Rh3 Si4 Zr2 (space group #64) was studied in r²SCAN, where its plasma frequency equals 3.15 eV, its rms Fermi velocity equals 4.22 ×10⁵ m/s, its resistivity times mean free path equals 23.5 ×10⁻¹⁶ Ω m², its lowest plasma frequency equals 2.59 eV, its highest plasma frequency equals 3.83 eV and its resistivity times mean free path along best axis equals 17.7 ×10⁻¹⁶ Ω m².
Within r²SCAN, Co1 Ge2 Ho1 (space group #63) is found to have a plasma frequency of 4.70 eV, a rms Fermi velocity of 6.00 ×10⁵ m/s, a resistivity times mean free path of 13.7 ×10⁻¹⁶ Ω m², a lowest plasma frequency of 2.65 eV, a highest plasma frequency of 5.83 eV and a resistivity times mean free path along best axis of 9.22 ×10⁻¹⁶ Ω m².
Al3 Ca2 Ga1 Zn4 (space group #115) was studied in r²SCAN, where its plasma frequency equals 6.16 eV, its rms Fermi velocity equals 9.04 ×10⁵ m/s, its resistivity times mean free path equals 12.1 ×10⁻¹⁶ Ω m², its lowest plasma frequency equals 5.81 eV, its highest plasma frequency equals 6.32 eV and its resistivity times mean free path along best axis equals 11.4 ×10⁻¹⁶ Ω m².
Al7 Cu1 La2 (space group #99) was studied in r²SCAN, where its plasma frequency equals 2.82 eV, its rms Fermi velocity equals 4.86 ×10⁵ m/s, its resistivity times mean free path equals 32.3 ×10⁻¹⁶ Ω m², its lowest plasma frequency equals 2.52 eV, its highest plasma frequency equals 2.96 eV and its resistivity times mean free path along best axis equals 30.4 ×10⁻¹⁶ Ω m².